FeCo2Ir2ZnGa2 (P4mm) by HSE06 → formation energy -0.40 eV/atom
C16H16Np (P21/c) by r2SCAN+rVV10 → atomic volume 9.3 Å^3/atom